Calculated properties

NbW3O8 (C222, orthorhombic) by DFT-LDA => cell volume V 256.8 Å³, number of formula units Z 2, volume per atom 10.70 Å³
Al5P4Sb (R3m, rhombohedral) by r2SCAN meta-GGA => unit cell volume (hexagonal axes) 664.2 Å³, number of formula units Z 3
Rb3AcF7 (Cm, monoclinic) by r2SCAN meta-GGA => volume of the unit cell 506.9 Å³, number of atoms in the cell 22
La2Ir2Ni (Immm, orthorhombic) by r2SCAN+rVV10 => unit cell volume (Z = 2) 207.1 Å³
Ti6FeGa2 (P-62m, hexagonal) by r2SCAN meta-GGA => cell volume 142.5 Å³, number of formula units Z 1
Si2Se3S (C2, monoclinic) by PET-OMat-S (machine-learned potential) => unit-cell volume 320.7 Å³, number of formula units Z 2
YCd2SbO6 (R3, rhombohedral) by DFT (PBEsol) => cell volume (hexagonal axes, Z = 3) 392.8 Å³
Zn4SSe2Te (C2/m, monoclinic) by PET-OMAD-S (machine-learned potential) => volume of the conventional unit cell 303.4 Å³, number of formula units Z 2
Y2PdAuAl4 (Amm2, orthorhombic) by r2SCAN+rVV10 => volume of the unit cell (16 atoms) 303.2 Å³
ZnTe (I4/m) by PET-OMAD-S (machine-learned potential) => volume of the unit cell (Z = 8) 536.3 Å³
MoW2O9 (Cmmm, orthorhombic) by DFT (PBE) => unit cell volume (Z = 2) 364.1 Å³
beta-silver molybdate by vdW-DF-cx => cell volume V 793.0 Å³, number of formula units Z 8
chalcopyrite silver indium telluride by r2SCAN meta-GGA => conventional cell volume 545.3 Å³, number of formula units Z 4, volume per atom 34.08 Å³
Ni4AgAuSn2 (P4/mmm) by DFT (PBE) => cell volume (Z = 1) 119.0 Å³
Zr2Sn (I4/mmm, tetragonal) by r2SCAN meta-GGA => cell volume V (Z = 2) 135.0 Å³
InGaAs2 (P3m1) by DFT (PBE) => volume of the conventional unit cell 106.7 Å³, number of atoms in the cell 4
Hf3S5Se (Cm, monoclinic) by SevenNet-0+D3(BJ) (machine-learned potential) => conventional cell volume 392.4 Å³, number of atoms in the cell 18
Hf3Ta2 (P3m1, trigonal) by MACE-MPA-0 (machine-learned potential) => unit cell volume 206.6 Å³, number of atoms in the cell 10
LaIrP (P213) by DFT (PBEsol) => unit cell volume 245.0 Å³, number of atoms in the cell 12
ScMnPd2 (P4/mmm, tetragonal) by DFT-LDA => volume of the unit cell 59.14 Å³, number of formula units Z 1, volume per atom 14.79 Å³
RbBiS2 (R3m, rhombohedral) by optB88-vdW => unit cell volume (hexagonal axes, 12 atoms) 353.8 Å³
CsRb3Se6 (Cm, monoclinic) by DFT (PBEsol) => volume of the conventional unit cell 662.9 Å³, number of formula units Z 2, volume per atom 33.15 Å³
TaCuAgAl (F-43m) by MACE-MPA-0 (machine-learned potential) => cell volume 247.0 Å³, number of formula units Z 4, volume per atom 15.44 Å³
CuCd2GaSe4 (Pmn21, orthorhombic) by HSE06 hybrid DFT => cell volume (16 atoms) 407.4 Å³
Tm3Rh3Ga8 (Immm) by r2SCAN meta-GGA => unit cell volume 487.5 Å³, number of formula units Z 2, volume per atom 17.41 Å³
PbRu2SnO6 (P4/mmm) by DFT (PBEsol) => unit cell volume 121.0 Å³, number of atoms in the cell 10
Ti4RuOs3 (P4/mmm) by r2SCAN meta-GGA => conventional cell volume (Z = 1) 116.6 Å³
PtAgCu2 (I-4m2, tetragonal) by EAM (force field) => volume of the conventional unit cell 108.6 Å³, number of formula units Z 2, volume per atom 13.58 Å³
Fe10Ga5Si (Immm, orthorhombic) by PET-OMat-S (machine-learned potential) (remark: doubtful: it relaxed to a cell whose proportions differ from the given one's by over 8%) => cell volume (32 atoms) 388.9 Å³, volume per atom 12.15 Å³
Rb2KAlF6 (P-3m1, trigonal) by SevenNet-l3i5 (machine-learned potential) => unit-cell volume (10 atoms) 224.6 Å³
Ba2ZnV2O8 (P21/c) by r2SCAN meta-GGA => unit cell volume (52 atoms) 790.9 Å³
CaCd (Fd-3m) by PET-MAD-S 1.6 (machine-learned potential) => unit cell volume 409.2 Å³, number of formula units Z 8, volume per atom 25.57 Å³